MgIn6Ga8 (space group R-3); DFT (r2SCAN); reflectance at 450 nm 87 %; reflectance at 550 nm 86 %; reflectance at 633 nm 85 %; reflectance at 650 nm 85 %
La2Zn5Si (space group No. 63); DFT (r2SCAN); reflectance at 450 nm 56 %; reflectance at 550 nm 55 %; reflectance at 633 nm 55 %; reflectance at 650 nm 55 %
YPtGa3 (space group No. 107); DFT (r2SCAN); reflectance at 450 nm 52 %; reflectance at 550 nm 59 %; reflectance at 633 nm 59 %; reflectance at 650 nm 59 %
Lu6Cu23 (space group Fm-3m); DFT (r2SCAN); reflectance at 450 nm 57 %; reflectance at 550 nm 62 %; reflectance at 633 nm 65 %; reflectance at 650 nm 68 %